Computed values

[SCAN+rVV10] trigonal Mg₂HgZnS₄ (P3m1, trigonal): volume = 22 Å³ per atom
[HSE] rhombohedral Rb₃TaSeTe₃ (R3m, rhombohedral): volume = 43 Å³ per atom
[EAM (force field)] tetragonal Co₃NiCu₂ (P4mm, tetragonal), (001) biaxial strain, ε = +0.5%: volume = 11 Å³ per atom
[r2SCAN+rVV10] BaB4 (I4/mmm): volume = 14 Å³ per atom
[r²SCAN] trigonal Fr₃HBr₂ (P3̄m1, trigonal): volume = 46 Å³ per atom
[r²SCAN] tetragonal Ba₂NiO₄ (I4/mmm, tetragonal): volume = 15 Å³ per atom
[HISS] trigonal Ba₃FeBi₂O₉ (P3̄m1, trigonal): volume = 15 Å³ per atom
[r2SCAN+rVV10] trigonal Sr₅Bi₂Te₂S₆ (P3̄m1, trigonal): volume = 29 Å³ per atom
[r2SCAN+rVV10] hexagonal Sc₂TaS₅ (P6₃/mmc, hexagonal): volume = 21 Å³ per atom
[rev-vdW-DF2] monoclinic Cs₂Ag₂HfSe₂S₂ (C2, monoclinic): volume = 30 Å³ per atom
[GGA-PBEsol] rhombohedral Ga₂Al₂AsSb₃ (R3m, rhombohedral): volume = 27 Å³ per atom
[r²SCAN] rhombohedral InMgSb (R3m, rhombohedral), (0001) biaxial strain, ε = -3.6%: volume = 27 Å³ per atom
[HSE] cubic MgTiCuZn (F4̄3m, cubic), (110) biaxial strain, ε = +1%: volume = 16 Å³ per atom
[r2SCAN+rVV10] orthorhombic Sr₅Si₂As₆ (Pbam, orthorhombic): volume = 27 Å³ per atom
[r²SCAN] tetragonal BaCuPS₄ (I4̄, tetragonal): volume = 26 Å³ per atom
[r²SCAN] Cu4Si3 (I-4m2): volume = 14 Å³ per atom